DFT results

## Ni3Mn (space group #139), (1 0 0) slab, 7.0 Å film
DFT (PBEsol) results
remark: not the ground state
mean NN distance: 2.420 angstrom
height difference between the highest and lowest nuclei in the film: 5.487 angstrom
shortest interatomic distance: 2.397 angstrom

## SnMn3 (space group #223), on the lattice of V3Sn
DFT (r2SCAN) results
mean NN distance: 2.540 angstrom
average Mn-site bond length (14 nearest neighbors): 2.867 angstrom

## In2SeS (space group P2/m), (100) surface, 9.3 Å film
DFT (PBEsol) results
mean NN distance: 2.595 angstrom
height difference between the highest and lowest nuclei in the film: 9.085 angstrom
shortest interatomic distance: 2.538 angstrom

## NiCoNa2O4 (space group #12), +1.8% shear strain between [100] and [010]
DFT (PBEsol) results
mean NN distance: 2.008 angstrom
min. Co–1NN distance: 1.912 angstrom
largest Co–ligand distance in the first coordination shell: 1.916 angstrom

## MgZn2F6 (space group P-31m), (10-10) surface, 4.4 Å film
hybrid DFT (HSE06) results
mean NN distance: 1.893 angstrom
height difference between the highest and lowest nuclei in the film: 3.050 angstrom
shortest interatomic distance: 1.869 angstrom

## MgZn4Se4Te (space group Imm2), -3.6% biaxial strain in the (001) plane, other dimensions held
DFT (r2SCAN) results
mean NN distance: 2.436 angstrom
min. Zn–1NN distance: 2.412 angstrom
largest Zn–ligand distance in the first coordination shell: 2.549 angstrom

## WPd3, (100) film, about 9 Å thick ({0001} on the underlying hexagonal axes), with Pt for the outermost Pd
DFT (PBEsol) results
mean NN distance: 2.646 angstrom
thickness d from the bottommost to the topmost atom: 6.824 angstrom
substituent–host nearest-neighbor distance in the film: 2.641 angstrom

## Y2IrGe, (010) film, about 8 Å thick (on the ordered crystal's own axes), with Ni for the outermost Ir
DFT (PBEsol) results
mean NN distance: 2.632 angstrom
thickness d from the bottommost to the topmost atom: 6.271 angstrom
substituent–host nearest-neighbor distance in the film: 2.376 angstrom

## Ag4Sr (space group #139), +1.6% biaxial strain in the (100) plane, other dimensions held
DFT (r2SCAN) results
mean NN distance: 2.887 angstrom
min. Sr–1NN distance: 3.407 angstrom
largest Sr–ligand distance in the first coordination shell: 3.813 angstrom

## W3SSe5 (space group #156), on the lattice of Zr3SSe5
rVV10 results
mean NN distance: 2.631 angstrom
average W-site bond length (6 nearest neighbors): 2.639 angstrom

## BaP (space group #187), on the lattice of CaP
DFT (r2SCAN) results
mean NN distance: 2.622 angstrom
average Ba-site bond length (6 nearest neighbors): 2.949 angstrom

## RhCr2Ta3 (space group #123), on the lattice of Ta3Mo2Rh
DFT (r2SCAN) results
mean NN distance: 2.739 angstrom
average Cr-site bond length (14 nearest neighbors): 2.944 angstrom

## Al3Au3La (space group #59), (0 1 0) slab, 10.6 Å film
DFT (r2SCAN) results
mean NN distance: 2.631 angstrom
height difference between the highest and lowest nuclei in the film: 10.03 angstrom
shortest interatomic distance: 2.515 angstrom

## AlPtY2 (space group #123), (1 1 0) slab, 7.5 Å film
DFT (r2SCAN) results
mean NN distance: 2.982 angstrom
height difference between the highest and lowest nuclei in the film: 5.223 angstrom
shortest interatomic distance: 2.820 angstrom

## Mn2ZnC (space group R3m), (11-20) surface, 7.0 Å film
DFT (PBEsol) results
mean NN distance: 2.043 angstrom
height difference between the highest and lowest nuclei in the film: 5.669 angstrom
shortest interatomic distance: 1.849 angstrom

## Pb3SeTe2 (space group #71), on the lattice of Ba3SeTe2
hybrid DFT (HSE06) results
mean NN distance: 3.392 angstrom
average Pb-site bond length (6 nearest neighbors): 3.457 angstrom